DFT results

| Formula | Symmetry | Functional | Result |
|---|---|---|---|
| Hg1 Ti1 | P4/nmm | HISS | unit-cell volume (Z = 2) 74.96 Å³ |
| Mn2 O8 V3 | C2/m | r2SCAN+U | unit-cell volume 285.5 Å³; number of atoms in the cell 26 |
| Mn1 Si2 | C2/m | r2SCAN | unit-cell volume (Z = 4) 149.5 Å³ |
| Sn3SiS8 | C2/m | r2SCAN+rVV10 | unit-cell volume 1100 Å³; number of formula units Z 4 |
| Nb1 O6 Sr2 Y1 | P21/c | HSE06 | unit-cell volume 279.8 Å³; number of formula units Z 2 |
| Mg4 Ni1 O8 Zn3 | P3m1 | rigid-ion Morse (force field) | unit-cell volume (Z = 1) 189.9 Å³ |
| Ca1 Na3 O5 Ta1 | P-1 | r2SCAN | unit-cell volume 249.2 Å³; number of atoms in the cell 20 |
| Hg2 S4 Se1 Zn3 | R3m | Stillinger-Weber (force field) | unit-cell volume (hexagonal axes) 675.5 Å³; number of formula units Z 3 |
| Nb2SnC MAX phase | P63/mmc | r2SCAN | unit-cell volume 127.2 Å³; number of atoms in the cell 8 |
| In3 Mg2 Zr1 | P4/mmm | r2SCAN | unit-cell volume (Z = 1) 133.6 Å³ |
| Cd1 La1 Mg1 | Cmcm | PET-OMat-S (machine-learned potential) | unit-cell volume (12 atoms) 323.3 Å³ |
| fcc Co | - | SevenNet-0 (machine-learned potential) | unit-cell volume 43.70 Å³; number of atoms in the cell 4 |
| Ga1 In1 O8 V2 | P2 | PET-MAD-S 1.6+D3(BJ) (machine-learned potential) | unit-cell volume 122.9 Å³; number of formula units Z 1 |
| rock-salt CaO | Fm-3m | PBEsol | unit-cell volume (Z = 4) 108.3 Å³; volume per atom 13.54 Å³ |
| La2FeGaC | P4/mmm | r2SCAN | unit-cell volume (Z = 1) 109.2 Å³; volume per atom 21.84 Å³ |
| Sr2MgWO6 | I4/m | r2SCAN+rVV10 | unit-cell volume (20 atoms) 244.6 Å³ |